* Ca3ScZn4 [P4/mmm]: r2SCAN width of the hyperbolic frequency range 0.00 eV, avg. Im ε_inter for λ from 800 to 2500 nm 28
* tetragonal BaPt2SnSb [P4/nmm]: r2SCAN width of the hyperbolic frequency range 0.00 eV, avg. Im ε_inter for λ from 800 to 2500 nm 25
* Rh3Si [Pnma]: r2SCAN width of the hyperbolic frequency range 0.00 eV, avg. Im ε_inter for λ from 800 to 2500 nm 65
* orthorhombic NaPd5As2 [Immm]: r2SCAN width of the hyperbolic frequency range 0.00 eV, avg. Im ε_inter for λ from 800 to 2500 nm 29
* Sc5PdGa2 [I4/mcm]: r2SCAN width of the hyperbolic frequency range 0.00 eV, avg. Im ε_inter for λ from 800 to 2500 nm 44
* tetragonal V3Mo2Pd [P4/mmm]: r2SCAN width of the hyperbolic frequency range 0.00 eV, avg. Im ε_inter for λ from 800 to 2500 nm 73
* tetragonal LiThAlSi2 [I-4m2]: r2SCAN width of the hyperbolic frequency range 0.00 eV, avg. Im ε_inter for λ from 800 to 2500 nm 38
* orthorhombic Mg2Pd3Si [Cmmm]: r2SCAN width of the hyperbolic frequency range 0.00 eV, avg. Im ε_inter for λ from 800 to 2500 nm 25
* trigonal Ti8Si2C3N3 [P-3m1]: r2SCAN width of the hyperbolic frequency range 0.00 eV, avg. Im ε_inter for λ from 800 to 2500 nm 43
* tetragonal Ca5In4Ga [P4/mmm]: r2SCAN width of the hyperbolic frequency range 0.00 eV, avg. Im ε_inter for λ from 800 to 2500 nm 13
* orthorhombic MgSn [Pmmn]: r2SCAN width of the hyperbolic frequency range 0.00 eV, avg. Im ε_inter for λ from 800 to 2500 nm 48
* TaNbVRh [P4mm]: r2SCAN width of the hyperbolic frequency range 0.00 eV, avg. Im ε_inter for λ from 800 to 2500 nm 58